First-principles data

Formula, Symmetry, Case, Method, Remark, Surface formation energy [J/m2]
Ba-Au compound Ba2Au3, R-3m, "(10-11) surface plane, slab thickness = 12.2 Å", WC, doubtful: it includes the strain energy of another functional's geometry, 0.76
HgGa4As4S(11-20) surface, R3m, slab thickness = 4.0 Å, AM05, doubtful: it includes the strain energy of another functional's geometry, 0.43
anorpiment (As2S3), -, "(010) surface plane, top layer S, then S and As", r2SCAN+rVV10, -, 0.33
Fe-Co compound Fe7Co, R-3m, "(10-11) surface plane, top layer a half layer of Fe, then Fe, Fe, Fe and Co", DFT-r2SCAN, -, 2.69
Ca-Cu compound Ca3Cu4, Cmcm, (010) surface plane, DFT-r2SCAN, -, 0.67
Ti-Fe-Rh compound Ti3FeRh2, P4/mmm, "(110) surface plane, slab thickness = 6.2 Å", DFT (LDA), doubtful: it includes the strain energy of another functional's geometry, 2.50
PrAgAl2, R-3m, (01-12) surface, DFT-r2SCAN, -, 1.14
molybdenum nickel phosphide MoNiP, P-62m, "(10-10) surface plane, without spin polarization", DFT-r2SCAN, -, 2.21